Simulation summary

With r²SCAN+rVV10 with HSE06 band edges, we obtain for a bromine-on-sulfur substitution in Ta2Sb2S7 (space group Imm2, orthorhombic) (Wyckoff 4d, x = 0, y = 0.39, z = 0.58, most favourable chemical potentials for this defect) (remark: further charges may be stable) an energy of defect formation with the Fermi level at the gap centre of 1.28 eV.

With r²SCAN, we obtain for YNbO4 (yttrium niobate) (space group Cmmm, orthorhombic) a directionally averaged hole effective mass (harmonic mean) of 2.272 m0.

Calculations on BeHgZn3S5 (space group R3m, rhombohedral) with SG4 yield a mean atomic volume of 19.3 Å³/atom.

With MACE-MPA-0 (machine-learned potential), we obtain for Sc5TiRu8In2 (space group P2/m) an incompressibility of 146 GPa.